formula & symmetry & functional & result \\
\hline
MnAu$_3$ & P6$_3$/mmc & DFT-r2SCAN & average Bader charge of Mn 1.10 e; average Bader charge of Au -0.37 e \\
hexagonal TmFeO$_3$ & P6$_3$cm & r²SCAN+U & average Bader charge of Tm 2.21 e; average Bader charge of Fe 1.87 e; average Bader charge of O -1.36 e \\
Mn$_6$AlGe & P4/mmm & DFT-r2SCAN & average Bader charge of Mn 0.06 e; average Bader charge of Al 0.55 e; average Bader charge of Ge -0.93 e \\
Zr$_2$Fe$_7$ & C2/m & DFT-r2SCAN & average Bader charge of Zr 1.45 e; average Bader charge of Fe -0.42 e \\